Calculated properties

Compound	Space group	Method	Remark	Result
N2SSbSe	#12	r2SCAN+D3(BJ)	-	volume of the unit cell 481.8 Å³; number of atoms in the cell 20
tin monoselenide (SnSe)	#216	DFT (LDA)	-	conventional cell volume 284.1 Å³; number of atoms in the cell 8; volume per atom 35.51 Å³
Co8Si4Sr3	#139	DFT (r2SCAN)	-	unit cell volume (30 atoms) 551.7 Å³
Co7Mn2Se8	#160	DFT (r2SCAN)	-	volume of the conventional unit cell (hexagonal axes, Z = 3) 1016 Å³
AlMg	#166	DFT-PBEsol	-	conventional cell volume (hexagonal axes) 114.7 Å³; number of formula units Z 3
γ-ferric oxyhydroxide	#36	r2SCAN+rVV10	-	unit cell volume 145.6 Å³; number of formula units Z 4
NiCo5	P2/m	HISS	doubtful: the cell isn't fully relaxed	conventional cell volume (6 atoms) 72.39 Å³; volume per atom 12.07 Å³
Ta2NbSi6	C222	PET-OMat-S (machine-learned potential)	-	cell volume (Z = 2) 265.1 Å³
HfTe	P4/nmm	BEEF-vdW	-	conventional cell volume 103.9 Å³; number of formula units Z 2
1T-molybdenum ditelluride	#164	rVV10	-	cell volume V (Z = 1) 79.81 Å³
CsAsF6	F-43m	hybrid DFT (HSE06)	-	cell volume 785.3 Å³; number of formula units Z 4; volume per atom 24.54 Å³
LaPbRuSi	#11	DFT-PBEsol	-	volume of the unit cell 175.0 Å³; number of atoms in the cell 8
BGaS4Zn	#82	HSEsol	-	conventional cell volume (Z = 2) 245.6 Å³
AgAuZn2	#225	DFT-PBE	-	unit cell volume 257.6 Å³; number of atoms in the cell 16
AsIn2O5	#2	DFT-PBE	-	conventional cell volume 222.8 Å³; number of atoms in the cell 16; volume per atom 13.93 Å³
PdGeS4	P2/m	rVV10	-	conventional cell volume (6 atoms) 122.1 Å³
BS3Sc4	#65	r2SCAN+rVV10	-	unit cell volume 272.4 Å³; number of atoms in the cell 16; volume per atom 17.02 Å³
zinc-blende AlAs	F-43m	DFT-PBE	-	conventional cell volume (8 atoms) 189.5 Å³
BiBrSn	#156	r2SCAN+D3(BJ)	-	cell volume 101.6 Å³; number of atoms in the cell 3
Cl12Mn5Sn	#12	r2SCAN+U+rVV10	-	cell volume V 859.7 Å³; number of formula units Z 2
HgS2	#205	DFT-PBE	-	unit cell volume 280.2 Å³; number of formula units Z 4; volume per atom 23.35 Å³
Ti2IrSi2	P4/mbm	DFT (r2SCAN)	-	volume of the conventional unit cell 145.7 Å³; number of atoms in the cell 10
Au2GaMg	#194	DFT (r2SCAN)	-	volume of the unit cell (8 atoms) 144.7 Å³; volume per atom 18.08 Å³
PtRhO3F	Pm	DFT (r2SCAN)	-	unit cell volume 65.64 Å³; number of atoms in the cell 6
FeNbRu2	#139	DFT (r2SCAN)	-	unit cell volume 116.5 Å³; number of atoms in the cell 8
Ba3O9Ta2Ti	#164	SG4	-	volume of the conventional unit cell 198.5 Å³; number of atoms in the cell 15
zirconium diarsenide (ZrAs2)	#62	DFT (r2SCAN)	-	volume of the conventional unit cell (Z = 4) 230.5 Å³
NbTaW6	#123	LAK	-	conventional cell volume 133.8 Å³; number of atoms in the cell 8
gallium phosphide (GaP)	-	PET-MAD-S 1.6 (machine-learned potential)	-	unit cell volume 161.8 Å³; number of formula units Z 4
AlGaN2	#160	DFT (r2SCAN)	-	unit cell volume (hexagonal axes) 131.0 Å³; number of formula units Z 3
FeAsF6	R-3	hybrid DFT (HSE06)	not the ground state	unit cell volume (hexagonal axes, Z = 3) 356.6 Å³
CuNiRu	#99	BEEF-vdW	-	volume of the conventional unit cell (6 atoms) 75.23 Å³; volume per atom 12.54 Å³